Simulation summary

LaCo3Sn2 [P63/mmc] was studied in r²SCAN, where its interband ε2 (0.5 eV) equals 60, its interband ε2 (0.75 eV) equals 41, its interband ε2 (1 eV) equals 42, its interband ε2 (1.25 eV) equals 30, its interband ε2 (1.5 eV) equals 24 and its interband ε2 (2 eV) equals 13. Within r²SCAN, SrHf4P6O24 [R-3] (evaluated at temperature T = 300 K) is found to have a cubic forces at classical thermal displacements percent of harmonic of 12. Within r²SCAN, YPdIn [Pnma] is found to have a field gradient Vzz (Y) of 3.71 ×10²¹ V/m², a field gradient's asymmetry (Y) of 0.01, a field gradient Vzz (Pd) of 12.3 ×10²¹ V/m², a field gradient's asymmetry (Pd) of 0.31, a quadrupole coupling size (Pd) of 197 MHz and a highest NQR line (Pd) of 57.9 MHz. Within r²SCAN+U, V3ZnCs2F12 [R-3m] is found to have a field gradient Vzz (Cs) of 0.50 ×10²¹ V/m², a field gradient's asymmetry (Cs) of 0.00, a quadrupole coupling size (Cs) of 0.042 MHz, a highest NQR line (Cs) of 0.009 MHz, a field gradient Vzz (Zn) of 1.06 ×10²¹ V/m² and a field gradient's asymmetry (Zn) of 0.00. An isolated Sr impurity in RhTaGe [Pnma] was studied in r²SCAN (remark: it replaces Ta), where its heat of solution at saturation equals 2.96 eV and its change of volume equals 12.2 Å³ per solute atom. Within HSE06, Ge7S5SeTe [R3m] is found to have a volume of 22.2 Å³ per atom. Within r²SCAN, InAg5Mg7 [Imm2] is found to have an absorption of a small sphere in water (400 to 700 nm) of 10 μm²/μm³ and an absorption of a small sphere in water (700 to 1350 nm) of 1.7 μm²/μm³. Hg3PbTeSe3 [Cm] (using the CdHg3TeSe3 cell parameters) was studied in PET-OMat-S (machine-learned potential), where its lowest optical phonon at the zone centre (negative if imaginary) equals 14.18 cm⁻¹.